Computed values

Compound, Symmetry, Case, experiment, Theory, Remark, Calculated band gap [eV]
KInS3, "Cmc21, orthorhombic", -, -, PBE0-1/3, -, 2.19
Zn2InGaSb2Te2, "P1, triclinic", -, -, r2SCAN+rVV10, -, 0.84
PbTi2O5, "Pmmn, orthorhombic", P = 6 GPa, -, evGW0@PBEsol, -, 4.13
C22H32CdN12O10, P-1, -, -, hybrid DFT (HSE06), -, 3.82
Si2O(BO3)2, "C2, monoclinic", -, -, GW (G₀W₀@r2SCAN), -, 9.58
BiNiNpO6, "P-31c, trigonal", -, -, r2SCAN+U, -, 0.35
SrP, "P-62m, hexagonal", -, -, r2SCAN+D4, -, 0.75
delafossite YCuO2, "R-3m, rhombohedral", -, YCuO2 (phase not stated): optical gap = 3.5 eV, hybrid DFT (HSE06), -, 4.09
B2 rubidium chloride, -, -, "RbCl (NaCl type, Fm-3m): band gap = 8.2 eV", r2SCAN+rVV10, -, 5.86
ordered SnS0.4Te0.6, "R-3m, rhombohedral", same cell size and shape as Pb5S2Te3, -, SOGGA, -, 0.00
Ca3Ag2Al, "P4/mmm, tetragonal", -, -, hybrid DFT (HSE06), -, 0.00
RaAlInTe4, "I222, orthorhombic", +1.2% [100] uniaxial strain, -, HSEsol, -, 1.97
AgCd2PaO6, "C2/m, monoclinic", -, -, hybrid DFT (HSE06), -, 2.62
InAlO3, "R3m, rhombohedral", "(11-20) in-plane biaxial strain of -3.6%, no out-of-plane cell relaxation", -, DFT-PBEsol, -, 2.67
monoclinic ScOF, P21/c, -, -, hybrid DFT (HSE06), -, 6.40
TaNbWSi6 (110), "Fmm2, orthorhombic", slab thickness = 8.0 Å, -, DFT (r2SCAN), -, 0.00
CaPdAg4, "F-43m, cubic", "(111) in-plane biaxial strain of +1%, no out-of-plane cell relaxation", -, SCAN, -, 0.00
VSn2PtSe8, "P3m1, trigonal", "under uniaxial strain of +1.6% in the [0001] direction, other dimensions fixed", -, hybrid DFT (HSE06), -, 0.00
La4RuIr, "C2/c, monoclinic", -, -, DFT (r2SCAN), -, 0.00
Zr3NiPt2Ga2Al, Amm2, -, -, DFT (r2SCAN), -, 0.00
SrLa2SnO6 (001), "P21/c, monoclinic", slab thickness = 12.0 Å, -, hybrid DFT (HSE06), -, 3.38
Zr6C2O, "Pnnm, orthorhombic", -, -, DFT (r2SCAN), -, 0.00
CoAl2, "I4/mmm, tetragonal", -, -, rSCAN, -, 0.00
In2Ga3AlAs6, "C2, monoclinic", "C2-ordered, unlike-pair fraction 36%", -, MS0, -, 0.58
CoPd8Zn2, "C2/m, monoclinic", -, -, DFT (r2SCAN), -, 0.00
Si2.611Te0.389N4, "P63/m, hexagonal", chemically disordered alloy, -, hybrid DFT (HSE06), "The cell didn't keep the structure that is given, since its atoms moved up to 1.3 Å from their sites, so its values are those of a distorted form", 2.21
BaZn3Si, R3m, -, -, r2SCAN+SOC, -, 0.00
Hf4NbMoSe6Te6, "P1, triclinic", -, -, rVV10, -, 0.00
SrCdBiI, "R-3m, rhombohedral", -, -, r2SCAN+rVV10, -, 0.19
CsSrSmBr6, P-31c, -, -, hybrid DFT (HSE06), 4f levels left out, 5.79
PdTi5S10, "P-1, triclinic", -, -, hybrid DFT (HSE06), -, 0.00
Cs2YMn3Cl12, R-3m, -, -, r2SCAN+U+rVV10, -, 0.00